Simulation summary

compound & symmetry & system & method & remark & result \\
\hline
CeEu2Si4 & Immm, #71 & - & r²SCAN & - & magnetisation 1.00 T \\
AgMgZnF6 & C2/c, #15 & - & r²SCAN & - & elastic constant (C11) 137 GPa; elastic constant (C12) 70.1 GPa; elastic constant (C13) 61.2 GPa; elastic constant (C22) 115 GPa; elastic constant (C23) 55.3 GPa; elastic constant (C33) 80.7 GPa \\
K4YAc3O8 & R-3m, #166 & - & HSE & - & calculated band gap with spin-orbit coupling 4.14 eV \\
ordered In0.75Ga0.25P & P-4m2, #115 & B on the Ga site (BGa), substitution level 1/4 & DFT-LDA & doubtful: it includes the strain energy of another functional's geometry & substitution energy 1.70 eV \\
SrCu7Zn5 & Imm2 & - & r²SCAN & - & states at the Fermi level per eV per atom of its element (Sr 4d) 0.65; states at the Fermi level per eV per atom of its element (Cu 3d) 0.082; states at the Fermi level per eV per atom of its element (Zn 3d) 0.009 \\
Mg7Sn & P-6m2 & - & r²SCAN & - & states at the Fermi level per eV per atom of its element (Sn 5s) 0.046; states at the Fermi level per eV per atom of its element (Sn 5p) 0.60 \\
CsKPtH2 & R3m, #160 & - & r2SCAN+rVV10 & - & volume 28.0 Å³ per atom \\
LaHBr2 & P63/mmc, #194 & 300 K & r2SCAN+rVV10 & - & median free path (heat carriers) 40 nm; median speed (heat carriers) 2.2 km/s; median lifetime (heat carriers) 17 ps \\